First-principles data

| Compound | Space group | System | Method | Result |
|---|---|---|---|---|
| 1T-PtS2 | P-3m1 | at 300 K | r²SCAN+rVV10 | wavenumber below which vibrational modes carry 50% of the heat current 90 1/cm; wavenumber below which vibrational modes carry 90% of the heat current 143 1/cm |
| Cd3Te2Se | Cc | T/K = 300 | r²SCAN+rVV10 | wavenumber below which vibrational modes carry 50% of the heat current 20 1/cm; wavenumber below which vibrational modes carry 90% of the heat current 55 1/cm |
| MnZrTe3 | P21/m | at 600 K | r²SCAN+rVV10 | wavenumber below which vibrational modes carry 50% of the heat current 34 1/cm; wavenumber below which vibrational modes carry 90% of the heat current 107 1/cm |
| Si3C | P-4m2 | at 300 K | r2SCAN | wavenumber below which vibrational modes carry 50% of the heat current 135 1/cm; wavenumber below which vibrational modes carry 90% of the heat current 227 1/cm |
| TaCr2 | Fd-3m | at 300 K | r2SCAN | wavenumber below which vibrational modes carry 50% of the heat current 67 1/cm; wavenumber below which vibrational modes carry 90% of the heat current 268 1/cm |
| zirconium tin oxide (ZrSnO4) | C2/c | T/K = 300 | r2SCAN | wavenumber below which vibrational modes carry 50% of the heat current 77 1/cm; wavenumber below which vibrational modes carry 90% of the heat current 269 1/cm |
| SnP2O7 (tin(IV) pyrophosphate) | P2_1/c | T/K = 300 | r2SCAN | wavenumber below which vibrational modes carry 50% of the heat current 72 1/cm; wavenumber below which vibrational modes carry 90% of the heat current 270 1/cm |
| lithium cobalt tungsten oxide (Li2CoW2O8) | P-1 | T/K = 300 | r²SCAN+U | wavenumber below which vibrational modes carry 50% of the heat current 64 1/cm; wavenumber below which vibrational modes carry 90% of the heat current 264 1/cm |
| Ti2Se | Pnma | at 300 K | r2SCAN | wavenumber below which vibrational modes carry 50% of the heat current 73 1/cm; wavenumber below which vibrational modes carry 90% of the heat current 157 1/cm |
| diindium pentatelluride(I) | - | T/K = 600 | r²SCAN+rVV10 | wavenumber below which vibrational modes carry 50% of the heat current 25 1/cm; wavenumber below which vibrational modes carry 90% of the heat current 65 1/cm |
| calcium gallium phosphide (CaGa2P2) | P6_3/mmc | T/K = 600 | r2SCAN | wavenumber below which vibrational modes carry 50% of the heat current 76 1/cm; wavenumber below which vibrational modes carry 90% of the heat current 171 1/cm |
| RhPS | P2_13 | T/K = 300 | r2SCAN | wavenumber below which vibrational modes carry 50% of the heat current 99 1/cm; wavenumber below which vibrational modes carry 90% of the heat current 186 1/cm |
| bismuth nickel tantalum oxide (BiNiTaO6) | P4_2nm | T/K = 600 | r²SCAN+U | wavenumber below which vibrational modes carry 50% of the heat current 61 1/cm; wavenumber below which vibrational modes carry 90% of the heat current 208 1/cm |
| calcium aluminum phosphide (Ca5Al2P6) | Pbam | T/K = 600 | r2SCAN | wavenumber below which vibrational modes carry 50% of the heat current 71 1/cm; wavenumber below which vibrational modes carry 90% of the heat current 184 1/cm |
| YAuGeS3 | Pnma | T/K = 300 | r2SCAN | wavenumber below which vibrational modes carry 50% of the heat current 48 1/cm; wavenumber below which vibrational modes carry 90% of the heat current 217 1/cm |
| LiBO2 | I-42d | at 600 K | r2SCAN | wavenumber below which vibrational modes carry 50% of the heat current 151 1/cm; wavenumber below which vibrational modes carry 90% of the heat current 475 1/cm |
| lizardite (Mg3Si2O5(OH)4) | P31m | T/K = 300 | r²SCAN+rVV10 | wavenumber below which vibrational modes carry 90% of the heat current 240 1/cm |
| C40 TiSi2 | P6222 | at 300 K | r2SCAN | wavenumber below which vibrational modes carry 50% of the heat current 140 1/cm; wavenumber below which vibrational modes carry 90% of the heat current 267 1/cm |
| chromium vanadium sulfide (Cr2VS4) | Cm | T/K = 600 | r2SCAN | wavenumber below which vibrational modes carry 50% of the heat current 78 1/cm; wavenumber below which vibrational modes carry 90% of the heat current 158 1/cm |
| YAlGeO5 | Pbam | T/K = 300 | r2SCAN | wavenumber below which vibrational modes carry 50% of the heat current 85 1/cm; wavenumber below which vibrational modes carry 90% of the heat current 270 1/cm |
| yttrium molybdenum nitride (YMoN3) | P2_1/m | T/K = 600 | r2SCAN | wavenumber below which vibrational modes carry 50% of the heat current 71 1/cm; wavenumber below which vibrational modes carry 90% of the heat current 182 1/cm |
| ZrFeIrAl intermetallic | F-43m | T/K = 300 | r2SCAN | wavenumber below which vibrational modes carry 50% of the heat current 83 1/cm; wavenumber below which vibrational modes carry 90% of the heat current 230 1/cm |
| TiAuIn intermetallic | F-43m | T/K = 300 | r2SCAN | wavenumber below which vibrational modes carry 50% of the heat current 40 1/cm; wavenumber below which vibrational modes carry 90% of the heat current 95 1/cm |
| VSb2Se4 | C2/m | T/K = 600 | r²SCAN+rVV10 | wavenumber below which vibrational modes carry 50% of the heat current 34 1/cm; wavenumber below which vibrational modes carry 90% of the heat current 93 1/cm |
| 2H-molybdenum diselenide | - | T/K = 600 | r²SCAN+rVV10 | wavenumber below which vibrational modes carry 50% of the heat current 61 1/cm; wavenumber below which vibrational modes carry 90% of the heat current 125 1/cm |
| clathrate-I silicon | - | T/K = 600 | r2SCAN | wavenumber below which vibrational modes carry 50% of the heat current 69 1/cm; wavenumber below which vibrational modes carry 90% of the heat current 127 1/cm |
| WCo7 intermetallic | P-6m2 | T/K = 300 | r2SCAN | wavenumber below which vibrational modes carry 50% of the heat current 91 1/cm; wavenumber below which vibrational modes carry 90% of the heat current 209 1/cm |
| Al2AsP | P-4m2 | at 300 K | r2SCAN | wavenumber below which vibrational modes carry 50% of the heat current 73 1/cm; wavenumber below which vibrational modes carry 90% of the heat current 158 1/cm |
| Sr2H3I | P-3m1 | T/K = 300 | r2SCAN | wavenumber below which vibrational modes carry 50% of the heat current 57 1/cm; wavenumber below which vibrational modes carry 90% of the heat current 115 1/cm |
| V5S8 (pentavanadium octasulfide) | C2/m | T/K = 300 | r2SCAN | wavenumber below which vibrational modes carry 50% of the heat current 68 1/cm; wavenumber below which vibrational modes carry 90% of the heat current 128 1/cm |
| barium yttrium copper telluride (BaYCuTe3) | Cmcm | T/K = 600 | r²SCAN+rVV10 | wavenumber below which vibrational modes carry 50% of the heat current 35 1/cm; wavenumber below which vibrational modes carry 90% of the heat current 101 1/cm |
| Cu3TaSe3S | R3m | T/K = 300 | r2SCAN | wavenumber below which vibrational modes carry 50% of the heat current 32 1/cm; wavenumber below which vibrational modes carry 90% of the heat current 67 1/cm |